Task: estimate the r2SCAN+rVV10 with HSE06 band edges result for Ru(0001) on Y2SiO5(−111) (X2 oxyorthosilicate structure).
Answer: n-type barrier height 2.94 eV

Q: What does r2SCAN with HSE06 band edges give for a VPd2/AlGaN2(000-1) stack (remark: this method failed its lab check)?
A: The n-type barrier height is 2.35 eV and the p-type barrier height is 1.83 eV.

Q: What does r2SCAN+rVV10 with HSE06 band edges give for lead(111) deposited on 4H-type silicon carbide (10−10)?
A: The n-type barrier height is 1.71 eV.

Q: What does r2SCAN give for Er3Si5(11-21)/Si(001) interface with Se substituted for Si (1.69×10¹⁴/cm²) (remark: another sort of site lies lower; a lone dopant may differ; an idealized interface; this method failed its lab check)?
A: The electron barrier height is 0.31 eV and the p-type Schottky barrier height is 0.47 eV.

Q: What does r2SCAN+rVV10 with HSE06 band edges give for R-3m LiPb(10-11) on P21/c LaVO4(001) (remark: this method failed a lab check: a barrier's change between two metals on one substrate)?
A: The n-type barrier height is 0.601 eV and the p-type barrier height is 4.52 eV.

Q: What does r2SCAN+rVV10 with HSE06 band edges give for monolayer molybdenum diselenide supported on scandium(10-10) (remark: the sheet didn't stay whole; this method failed a lab check: a barrier's change between two contacts, against spectra)?
A: The n-type barrier height is 0.997 eV and the p-type barrier height is 0.809 eV.

Task: estimate the r2SCAN+rVV10 with HSE06 band edges result for a hexagonal tungsten carbide (10-10) contact to monoclinic tantalum oxynitride (11-1) (remark: this method failed a lab check: a barrier's change between two metals on one substrate).
Answer: n-type barrier height 0.584 eV and p-type barrier height 2.49 eV

Q: What does r2SCAN with hybrid band edges give for 4H-SiC covered by a-Si0.6Be0.4O0.97N0.42 (remark: a learned potential made the glass; this method failed a lab check: barrier for electrons)?
A: The electron barrier height is 2.49 eV.

Task: estimate the r2SCAN+rVV10 with HSE06 band edges result for monolayer WSSe (S side down) supported on tantalum diselenide (remark: this method failed a lab check: a barrier's change between two contacts, against spectra).
Answer: n-type barrier height 1.381 eV and p-type barrier height 0.549 eV

Task: estimate the r2SCAN+rVV10 with HSE06 band edges result for Ru(0001) on ZnF2(110) (rutile structure).
Answer: n-type barrier height 1.75 eV

Task: estimate the r2SCAN with hybrid band edges result for gallium nitride covered by a-Si0.6Nb0.4O1.6N0.4 (remark: a learned potential made the glass; this method failed a lab check: barrier for electrons).
Answer: electron barrier height 1.511 eV

Task: estimate the r2SCAN+rVV10 with HSE06 band edges result for a tetragonal Hf3Ge2(100) contact to orthorhombic InGaN2(110) [wurtzite (10-10)] (remark: this method failed a lab check: a barrier's change between two metals on one substrate).
Answer: n-type barrier height -0.348 eV and p-type barrier height 1.94 eV